DFT results

When CdNi5 (P4/mmm, tetragonal) is calculated with r2SCAN+SOC (remark: another spin order may be lower), the total spin moment per formula unit is 3.15 μB.

When Sr14Fe14O39 (P1) is calculated with r2SCAN+U (remark: the magnetic order is undecided), the total spin moment per formula unit is 15.43 μB.

We ran r2SCAN meta-GGA on Al2ZnS4 (P21, monoclinic) and found that its total spin moment per formula unit is 0.00 μB.

We ran HSE06 hybrid DFT on Zn6IrEuBa (P3m1, trigonal) (remark: another spin order may be lower) and found that its total spin moment per formula unit is 7.32 μB.

We ran r2SCAN meta-GGA on Ba5In2Bi (I4/mcm) and found that its total spin moment per formula unit is 2.18 μB.

We ran r2SCAN meta-GGA on HfCr2Tl3S6 (C2/m, monoclinic) and found that its total spin moment per formula unit is 6.31 μB.

We ran r2SCAN meta-GGA on RbHfZr2TaN5 (R3m) and found that its total spin moment per formula unit is 0.00 μB.

We ran r2SCAN meta-GGA on LiNaTe (Pnma, orthorhombic) and found that its total spin moment per formula unit is 0.00 μB.

When AuBa2O2Br (R-3m, rhombohedral) is calculated with r2SCAN+rVV10, the total spin moment per formula unit is 0.00 μB.

We ran r2SCAN meta-GGA on In3Pd5 (Pbam, orthorhombic) and found that its total spin moment per formula unit is 0.00 μB.

We ran r2SCAN+rVV10 on HfNiF7 (P212121, orthorhombic) (remark: the magnetic order is undecided) and found that its total spin moment per formula unit is 3.00 μB.

We ran TPSS on NiPtPdMn (Pmmm, orthorhombic) and found that its total spin moment per formula unit is 4.91 μB.

We ran r2SCAN meta-GGA on YIr2Si2 (I4/mmm) and found that its total spin moment per formula unit is 0.00 μB.

When ReRhAs2Te2 (P21212, orthorhombic) is calculated with r2SCAN+rVV10, the total spin moment per formula unit is 0.00 μB.

We ran r2SCAN meta-GGA on Nb2CrO3 (P4/mmm, tetragonal) and found that its total spin moment per formula unit is 0.00 μB.

When Rb2Pt (Fm-3m) is calculated with HSE06 hybrid DFT, the total spin moment per formula unit is 0.00 μB.

We ran RPBE on TiVO4 (Imm2) and found that its total spin moment per formula unit is 1.00 μB.

When GaRu4V2As (P4/mmm, tetragonal) is calculated with r2SCAN meta-GGA, the total spin moment per formula unit is 2.01 μB.

When BiSr4AsO (I4mm, tetragonal) is calculated with r2SCAN meta-GGA, the total spin moment per formula unit is 0.00 μB.

When FeNiBr4 (P21, monoclinic) is calculated with r2SCAN+U+rVV10, the total spin moment per formula unit is 0.00 μB.

We ran r2SCAN meta-GGA on Ni9V2Hf (P4/mmm, tetragonal) and found that its total spin moment per formula unit is 0.00 μB.